Computed values

compound	space group	theory	minimum distance from Se to its nearest neighbors [Å]	largest Se–ligand distance in the first coordination shell [Å]
monoclinic ZrTi2Se6	C2/m, no. 12	r2SCAN+D3(BJ)	2.530	2.674